- HfNa2GeSe4 (space group P2/m): DFT (r2SCAN) hull distance 43 meV/atom, crystal binding energy relative to isolated atoms 3.99 eV/atom, crystallographic density D_x 5.43 g/cc, DFT+SOC formation energy -1.172 eV/atom
- Bi2TeSCl2 (space group P3m1): r2SCAN+rVV10 hull distance 39 meV/atom, crystal binding energy relative to isolated atoms 2.95 eV/atom, crystallographic density D_x 5.89 g/cc, DFT+SOC formation energy -0.639 eV/atom
- PaLaCa2S6 (space group R3): r2SCAN+rVV10 hull distance 93 meV/atom, crystal binding energy relative to isolated atoms 5.58 eV/atom, crystallographic density D_x 3.99 g/cc, DFT+SOC formation energy -2.194 eV/atom
- Ba2Se3 (space group I41md): r2SCAN+rVV10 hull distance 48 meV/atom, crystal binding energy relative to isolated atoms 4.41 eV/atom, crystallographic density D_x 5.36 g/cc
- LaSbF8 (space group P21/m): DFT (r2SCAN) hull distance 0.0 meV/atom, crystal binding energy relative to isolated atoms 4.61 eV/atom, crystallographic density D_x 4.47 g/cc, DFT+SOC formation energy -3.258 eV/atom
- Fischer's salt (K3CoN6O12): r2SCAN+U hull distance 97 meV/atom, crystallographic density D_x 2.64 g/cc; vs experiment: density = 2.64 g/cm³
- Cs2Ce2HfS6 (space group C2/m): r2SCAN+rVV10 hull distance 32 meV/atom, crystal binding energy relative to isolated atoms 5.26 eV/atom, crystallographic density D_x 4.39 g/cc, DFT+SOC formation energy -2.025 eV/atom
- Mo2InCsO8 (space group P-3m1): DFT (r2SCAN) hull distance 0.0 meV/atom, crystal binding energy relative to isolated atoms 5.24 eV/atom, crystallographic density D_x 3.88 g/cc
- NH4BH4 (space group Pma2): r2SCAN+rVV10 hull distance 67 meV/atom, crystal binding energy relative to isolated atoms 3.20 eV/atom, crystallographic density D_x 0.82 g/cc
- MnCoRb2Cl6 (space group R-3m): r2SCAN+U hull distance 8 meV/atom, crystallographic density D_x 3.32 g/cc
- SnSiP2O8 (space group C2/m): DFT (r2SCAN) hull distance 48 meV/atom, crystal binding energy relative to isolated atoms 5.44 eV/atom, crystallographic density D_x 3.98 g/cc, DFT+SOC formation energy -2.320 eV/atom
- MoSBr3 (space group C2/c): r2SCAN+U+rVV10 hull distance 144 meV/atom, crystallographic density D_x 4.50 g/cc
- ScAgCa2Se4 (space group P2/m): DFT (r2SCAN) hull distance 75 meV/atom, crystal binding energy relative to isolated atoms 4.37 eV/atom, crystallographic density D_x 4.77 g/cc
- C14H17IO3 (space group P-1): r2SCAN+rVV10 hull distance 197 meV/atom, crystal binding energy relative to isolated atoms 4.69 eV/atom, crystallographic density D_x 1.76 g/cc, DFT+SOC formation energy -0.185 eV/atom
- KZnAs (space group P63/mmc): r2SCAN+rVV10 hull distance 0.0 meV/atom, crystal binding energy relative to isolated atoms 2.48 eV/atom, crystallographic density D_x 3.86 g/cc
- C34H35N3O2 (space group P1): r2SCAN+rVV10 hull distance 165 meV/atom, crystal binding energy relative to isolated atoms 5.00 eV/atom, crystallographic density D_x 1.32 g/cc
- Cr2NaCs3O8 (space group P-3m1): DFT (r2SCAN) hull distance 4 meV/atom, crystal binding energy relative to isolated atoms 4.48 eV/atom, crystallographic density D_x 4.06 g/cc
- ScWN3 (space group P21/m): DFT (r2SCAN) hull distance 28 meV/atom, crystal binding energy relative to isolated atoms 6.40 eV/atom, crystallographic density D_x 6.65 g/cc, DFT+SOC formation energy -1.115 eV/atom
- SnGeSe2 (space group Pmn21): r2SCAN+rVV10 hull distance 23 meV/atom, crystal binding energy relative to isolated atoms 3.57 eV/atom, crystallographic density D_x 5.72 g/cc, DFT+SOC formation energy -0.332 eV/atom
- C15H9F5N2O2SSe (space group P-1): r2SCAN+rVV10 hull distance 424 meV/atom, crystal binding energy relative to isolated atoms 4.92 eV/atom, crystallographic density D_x 1.99 g/cc
- YHoNa2S4 (space group P2/m): DFT (r2SCAN) (remark: 4f levels left out) hull distance 0.0 meV/atom, crystallographic density D_x 3.95 g/cc
- KNaNbOF5 (space group Pna21): DFT (r2SCAN) hull distance 4 meV/atom, crystal binding energy relative to isolated atoms 4.97 eV/atom, crystallographic density D_x 3.11 g/cc
- CoNiZnF6 (space group P-31c): r2SCAN+U hull distance 36 meV/atom, crystallographic density D_x 4.90 g/cc
- ZnPbO2 (space group Pmn21): r2SCAN+rVV10 hull distance 61 meV/atom, crystal binding energy relative to isolated atoms 4.03 eV/atom, crystallographic density D_x 8.00 g/cc, DFT+SOC formation energy -1.350 eV/atom